Computed values

Q: What does r2SCAN+U+rVV10 shifted to the HSE06 gap give for TlMnCrCl₆ in P312?
A: The ordinary index n_o at 589 nm (E ⊥ c) is 1.94 and the refractive index at 589 nm for light polarized along c is 1.97.

Task: estimate the r2SCAN+SOC result for CoRhGe in P4/nmm.
Answer: magnetocrystalline anisotropy K 0.22 MJ/m³, magnetocrystalline anisotropy (MCA) 0.054 meV per magnetic atom, μ₀H_a 1.1 T, dimensionless magnetic hardness (κ) 1.05, upper limit of the energy product 50 kJ/m³ and net spin magnetization 0.50 T